Calculated properties

## Ge<sub>2</sub>Ga<sub>2</sub>S<sub>5</sub> [P-3m1]
r2SCAN+rVV10 results
unit cell volume (9 atoms): 170.8 Å³

## Ti<sub>2</sub>ZnGa<sub>3</sub> [Cmmm]
HSE06 results
unit cell volume: 183.4 Å³
number of formula units Z: 2
volume per atom: 15.29 Å³